Simulation summary

According to r2SCAN, orthorhombic lithium gallium diselenide has a unit cell volume (Z = 4) of 375.0 Å³.
At the PET-OMat-S (machine-learned potential) level, rhombohedral K2ClBr [R-3m] shows a unit cell volume (hexagonal axes) of 421.2 Å³ and a number of atoms in the cell of 12.